First-principles data

[GGA-PBEsol] monoclinic In3AlP2SbAs in Cm: unit cell volume = 429.2 Å³, number of formula units Z = 2
[PET-OMAD-S (machine-learned potential)] ZrW2N3 in P-3m1: unit cell volume = 62.96 Å³, number of formula units Z = 1
[r²SCAN] hexagonal HfAgZn in P-6m2: unit cell volume = 52.22 Å³, number of formula units Z = 1, volume per atom = 17.41 Å³
[r2SCAN+rVV10] triclinic C20H40Cl2CoN8O6 in P-1: unit cell volume = 696.9 Å³, number of atoms in the cell = 77
[r²SCAN] PdCd in P4/mmm: unit cell volume = 33.80 Å³, number of formula units Z = 1
[MACE-MPA-0 (machine-learned potential)] orthorhombic CdTa2O6 in Imm2: unit cell volume (Z = 2) = 238.9 Å³
[PET-OMat-S (machine-learned potential)] monoclinic Sr4PdAu3Zn4 in Pm: unit cell volume (Z = 1) = 288.3 Å³
[r2SCAN+D4] rhombohedral Hg3Bi4 in R-3m: unit cell volume (hexagonal axes, Z = 3) = 668.6 Å³, volume per atom = 31.84 Å³
[BEEF-vdW] hexagonal CaMg6Pr in P-6m2: unit cell volume (Z = 1) = 218.6 Å³
[r²SCAN] tetragonal Mo7Si3 in I-4m2: unit cell volume = 2017 Å³, number of atoms in the cell = 140
[GGA-PBEsol] monoclinic Cs2Na3(CN2)2(N3) in Cm: unit cell volume = 450.2 Å³, number of formula units Z = 2
[r2SCAN+U] monoclinic Cu4NiRh2SnO8 in P2/m: unit cell volume (16 atoms) = 190.7 Å³
[r²SCAN] trigonal La2Be31Si2 in P-3: unit cell volume (70 atoms) = 706.3 Å³
[PET-OMAD-S (machine-learned potential)] tetragonal Na2AgPd3Al4 in P-4m2 (remark: doubtful: it relaxed to a cell whose proportions differ from the given one's by over 8%): unit cell volume (Z = 1) = 183.8 Å³, volume per atom = 18.38 Å³
[LAK] hexagonal NdIrAuSi3 in P-6m2: unit cell volume (6 atoms) = 106.4 Å³
[r2SCAN+rVV10] monoclinic Zn(OH)Br in P2_1: unit cell volume (16 atoms) = 272.0 Å³, volume per atom = 17.00 Å³